First-principles data

With PET-MAD-S 1.6 (machine-learned potential), we obtain for Hf3Ni2Si3 in No. 63 a cell volume V of 480.3 Å³ and a number of atoms in the cell of 32.
With PBEsol, we obtain for rutile magnesium fluoride in No. 136 a cell volume V of 65.36 Å³ and a number of atoms in the cell of 6.
With PET-MAD-S 1.6+D3(BJ) (machine-learned potential), we obtain for Sr5MgO6 in C2/m a cell volume V of 376.8 Å³ and a number of formula units Z of 2.
Calculations on Ta3VIr4 in No. 10 with r2SCAN yield a cell volume V of 122.9 Å³ and a number of formula units Z of 1.
With TPSS, we obtain for Sb2RuTiO6 in C2/m a cell volume V (20 atoms) of 255.4 Å³.
With r2SCAN+D4, we obtain for Pt2AlIBr6 in P-1 a cell volume V of 662.2 Å³, a number of atoms in the cell of 20 and a volume per atom of 33.11 Å³.
With SevenNet-0 (machine-learned potential), we obtain for AlGa5P6 in No. 8 a cell volume V (24 atoms) of 501.1 Å³.
Calculations on LaMnSi3 in No. 107 with HSE12s yield a cell volume V of 172.5 Å³ and a number of formula units Z of 2.
Calculations on Y2GeSe in No. 166 with r2SCAN yield a cell volume V (hexagonal axes) of 301.3 Å³ and a number of atoms in the cell of 12.
Calculations on YZrSn2 in No. 6 with r2SCAN+SOC yield a cell volume V of 100.5 Å³ and a number of formula units Z of 1.
Calculations on Sc2GaN3 in No. 164 with PET-OMat-S+D3(BJ) (machine-learned potential) yield a cell volume V (Z = 1) of 64.02 Å³ and a volume per atom of 10.67 Å³.
Calculations on tetragonal thallium monoselenide with r2SCAN+D3 yield a cell volume V of 455.7 Å³ and a number of atoms in the cell of 16.